Sr6FeTi3O14 (P4mm) / r2SCAN+U / log moment slope with log volume: 0.25 / hydrostatic bulk modulus: 150 GPa
tetragonal Cr4Fe (I4/m, No. 87) / r2SCAN meta-GGA / net magnetic moment: 0.47 μB/atom
SrAu4GaAl8 (P4mm) / r2SCAN meta-GGA / width of hyperbolic range: 0.00 eV / mean interband ε2 from 800 to 2500 nm: 36
orthorhombic Ca3LaPd2 (Pmc21, No. 26) / r2SCAN meta-GGA / formation energy: -0.51 eV/atom
trigonal GdErO2Se (P3m1, No. 156) / r2SCAN meta-GGA / volume: 17.3 Å³/atom
orthorhombic Rb2CdO2 (Pbcn, No. 60), p-type carriers / HSE06 + spin-orbit coupling (remark: The holes are so heavy that they may hop rather than move in bands, which the calculation assumes) / Seebeck coefficient at 300 K (doping 1e+18 per cm³): 762 μV/K / Seebeck coefficient at 300 K (doping 1e+19 per cm³): 564 μV/K / Seebeck coefficient at 300 K (doping 1e+20 per cm³): 366 μV/K / Seebeck coefficient at 300 K (doping 1e+21 per cm³): 175 μV/K
tetragonal Li2NpF8 (I4/mmm, No. 139) / r2SCAN shifted to the HSE06 gap / refractive index at 589 nm (across c): 1.70 / refractive index at 589 nm (along c): 1.78
Pm-3m SrTl (110)/Fm-3m Co2MnSi (110) interface / r2SCAN+rVV10 / work of separation: 2.40 J/m² / shortest distance across: 2.73 Å / contact potential: -1.66 eV
KRbI2O6 (Pm) / r2SCAN meta-GGA / mean electronic relative permittivity: 3.370 / long-wavelength refractive index (mean over directions): 1.836
cubic Cs2NaErCl6 (Fm-3m, No. 225), magnesium-on-erbium substitution (MgEr) / r2SCAN+rVV10 with HSE06 band edges (remark: further charges may be stable; 4f levels left out) / transition level above valence band (0/-1): 2.03 eV / transition level below conduction band (0/-1): 4.68 eV
tetragonal Ta4BeGe (P4/mcc, No. 124) / r2SCAN meta-GGA / net magnetic moment: 0.00 μB/atom
monoclinic CdMnS2 (Cm, No. 8) / r2SCAN meta-GGA / mean electron effective mass: 0.24 m_e
cubic Pt6CuGa (Fm-3m, No. 225) / r2SCAN meta-GGA / phonon-limited resistivity at 300 K: 34.0 μΩ cm
P63/mmc MoTe2 (0001)/F-43m ZnTe (110) interface / r2SCAN+rVV10 / work of separation: 0.217 J/m² / shortest distance across: 3.84 Å / interface dipole: 0.0219 eV
Pbca ZnSb (001)/Cmc21 K2S3 (110) interface / r2SCAN+rVV10 / work of separation: 0.432 J/m² / shortest distance across: 2.40 Å / interface dipole: 1.53 eV
tetragonal SrLaZn2 (P4/mmm, No. 123) / r2SCAN meta-GGA / mean spins with what they induce (La): 0.28 μB
amorphous Zr94Hf6 oxide / r2SCAN+rVV10 (remark: a learned potential made the glass; this method failed its lab check; its conductivities tend to be low) / Allen-Feldman thermal conductivity (100 K): 0.496 W/(m K) / Allen-Feldman thermal conductivity (150 K): 0.714 W/(m K) / Allen-Feldman thermal conductivity (200 K): 0.869 W/(m K) / Allen-Feldman thermal conductivity (250 K): 0.976 W/(m K) / Allen-Feldman thermal conductivity (400 K): 1.14 W/(m K) / Allen-Feldman thermal conductivity (500 K): 1.19 W/(m K)
Rb2HfCl4F2 (C2/m) / r2SCAN+rVV10 / field gradient Vzz (Rb): 2.68 ×10²¹ V/m² / field gradient's asymmetry (Rb): 0.81 / quadrupole coupling size (Rb): 8.67 MHz / highest NQR line (Rb): 4.79 MHz / field gradient Vzz (Hf): -39.2 ×10²¹ V/m² / field gradient's asymmetry (Hf): 0.04
Sn(NH2)2F2 (C2/m), holes / HSE06 + spin-orbit coupling / Seebeck coefficient at 300 K (doping 1e+18 per cm³): 689 μV/K / Seebeck coefficient at 300 K (doping 1e+19 per cm³): 491 μV/K / Seebeck coefficient at 300 K (doping 1e+20 per cm³): 295 μV/K / Seebeck coefficient at 300 K (doping 1e+21 per cm³): 110 μV/K
tetragonal Cs2Sr2BiAs (P4mm, No. 99) / r2SCAN+rVV10 shifted to the HSE06 gap / refractive index at long wavelengths: 2.51 / electronic permittivity: 6.29 / refractive index at 589 nm: 3.18 / birefringence at long wavelengths: 0.027 / birefringence at 589 nm: 0.139 / onset of direct absorption at 1 per μm: 2.00 eV
tetragonal EuAg2GaGe (I4mm, No. 107) / DFT (PBEsol) / net magnetic moment: 1.36 μB/atom
orthorhombic Y3VO6 (Cmc21, No. 36) / HSE06 hybrid DFT / calculated least direct gap: 3.19 eV
cubic KBaNbMoO6 (P-43m, No. 215), double counting: following, bands: r2scan, kelvin: 600 / r2SCAN+DMFT at 600 K, paramagnetic / paramagnet's gap by DMFT: 0.0 eV / paramagnet's largest lasting local moment along one axis by DMFT: 1.32 μB / largest instantaneous local moment along one axis by DMFT: 1.98 μB
tetragonal Y2Zr2O5S2 (I4/mmm, No. 139) / r2SCAN meta-GGA / energy above hull: 36 meV/atom / cohesive energy: 6.96 eV/atom / density: 4.57 g/cm³
monoclinic BaAg2SiTeS3 (Cm, No. 8) / r2SCAN+rVV10 / electron density of states mass: 0.24 m_e / effective density of conduction states at 300 K: 2.9e+18 per cm³ / distance to the next conduction band: 1.48 eV / hole mass: 0.51 m_e / hole density of states mass: 0.51 m_e / effective density of valence states at 300 K: 9.2e+18 per cm³
Cs4PbGe3Cl12 (Im-3m) / r2SCAN+rVV10 / mean Bader basin volume (Cs): 38.9 Å³ / mean Bader basin volume (Pb): 21.9 Å³ / mean Bader basin volume (Ge): 15.7 Å³ / mean Bader basin volume (Cl): 31.9 Å³
tetragonal La2Rh3AuAs4 (P-4m2, No. 115) / r2SCAN meta-GGA / colour CIELAB (L*): 71 / colour CIELAB (a*): -1 / colour CIELAB (b*): 0.00 / colour CIELAB (C*): 1
Ca2Pd3Si5 (Ibam) / r2SCAN meta-GGA / volume: 17.2 Å³/atom
monoclinic ZrTi2WC4 (C2/m, No. 12) / r2SCAN meta-GGA / density of states within about 0.4 eV of the Fermi level: 0.298 states/eV per atom / shear modulus (Hill average): 202.9 GPa / Young's modulus (Hill average): 490.1 GPa / Poisson's ratio (Hill average): 0.208 / longitudinal speed of sound in a polycrystal: 8.281 km/s / transverse speed of sound in a polycrystal: 5.028 km/s
rhombohedral AlSiS (R-3m, No. 166) / r2SCAN+rVV10 / electron mass (in the ab plane): 0.55 m_e / electron mass (along c): 0.76 m_e
P-3m1 ZrS2 (0001)/P-31m SrSb2O6 (11-20) heterostructure / r2SCAN+rVV10 with HSE06 band edges / valence offset (film less substrate): 1.96 eV / conduction offset (film less substrate): -1.23 eV
cubic ScPdP (F-43m, No. 216) / v2-sregTM / hole mass (harmonic mean over directions): 0.225 m_e